{"compound": "Pb23Sn8NbTe32", "space_group": "Cm", "method": "r²SCAN+rVV10", "volume of the unit cell [Å³]": 4279, "number of formula units Z": 2, "volume per atom [Å³]": 33.43}
{"compound": "orthorhombic Co3 Pd2 Ru1 Si3", "space_group": "Amm2, orthorhombic", "method": "PET-OMat-S (machine-learned potential)", "unit cell volume [Å³]": 225.1, "number of atoms in the cell": 18}